Computed values

c-boron monoarsenide, defect pair of C replacing As and a missing As atom
functional: DFT-HSE06
remark: C_As–v_As(0) can rearrange into a lower defect; v_As(+1) can rearrange into a lower defect
E<sub>b</sub> ((C<sub>As</sub>-v<sub>As</sub>)<sup>0</sup> from C<sub>As</sub><sup>-</sup> + v<sub>As</sub><sup>+</sup>, energy cost of separating the pair): 0.92 eV

orthorhombic tungsten iron boride (WFeB) [Pnma, no. 62]
functional: DFT-r2SCAN
stiffness matrix element C<sub>11</sub>: 514 GPa
stiffness matrix element C<sub>12</sub>: 251 GPa
stiffness matrix element C<sub>13</sub>: 154 GPa
stiffness matrix element C<sub>22</sub>: 456 GPa
stiffness matrix element C<sub>23</sub>: 178 GPa
stiffness matrix element C<sub>33</sub>: 450 GPa

perovskite magnesium metagermanate [Pnma, no. 62]
functional: mBJ
directional harmonic mean hole mass ⟨1/m<sub>h</sub>*⟩⁻¹: 1.701 m0

tetragonal PdPt<sub>4</sub>Cu intermetallic [P4/mmm, no. 123]
functional: DFT-r2SCAN
unscreened plasma energy of the conduction electrons: 6.55 eV
smallest principal value of unscreened ħω_p: 5.75 eV
Q<sub>LSP</sub> (−ε′/ε″) at 633 nm: 1.0
α<sub>s</sub> (opaque sample): 23 %
visible light transmission (VLT) through a 10 nm film: 20 %
spectral extent of optical hyperbolicity: 0.00 eV

orthorhombic Pd<sub>2</sub>Ni<sub>2</sub>TiHf<sub>3</sub>Ge<sub>4</sub> [Cmm2, no. 35]
functional: DFT-r2SCAN
magnetization M: 0.00 Bohr magnetons per atom

Zr3TiCu2 [P4mm]
functional: PBEsol+DMFT at 600 K with a fixed double counting, paramagnetic
charge gap of the paramagnetic DMFT solution: 0.0 eV
DMFT mass enhancement: 1.04
DMFT electronic specific heat coefficient per formula unit: 8.8 mJ/(mol K²)
largest DMFT instantaneous local moment m<sub>inst</sub> along the spin quantisation axis: 1.66 μB
largest long-lived local moment of the paramagnet along a single axis from dynamical mean-field theory: 0.10 μB

monoclinic gallium aluminum arsenide (GaAl<sub>2</sub>As<sub>3</sub>) [Cc, no. 9]
functional: r2SCAN with spin–orbit coupling
intrinsic conductivity per unit relaxation time (σ/τ) at T = 900 K: 0.00027 ×10¹⁸ per Ω m s

HfSn2S6 [P-31m]
functional: rev-vdW-DF2
cell volume per atom: 23.1 Å³/atom

orthorhombic CuLi<sub>4</sub>NBrCl [Imm2, no. 44], -0.5% biaxial strain in the (010) plane
functional: DFT-PBEsol
softest optical mode frequency at q = 0 (negative if unstable): 88.18 1/cm

tetragonal magnesium copper arsenide (MgCuAs) [P4/nmm, no. 129], missing Cu atom, in the growth that favours it most
functional: r2SCAN with HSE06 band edges
remark: Its formation energy is below zero at every Fermi level, so either the crystal takes up this defect in bulk, or a competing phase that would limit it isn't listed
formation energy for E<sub>F</sub> in the middle of the band gap: -0.36 eV

2H-Ni<sub>7</sub>Ce<sub>2</sub>
functional: DFT-r2SCAN
formation energy: -0.32 eV per atom

beta-Ga2O3 [C2/m], S on O's site next to interstitial H
functional: DFT-HSE06
μ<sub>spin</sub>(q = +3): 0 μB
μ<sub>spin</sub>(q = +1): 0 μB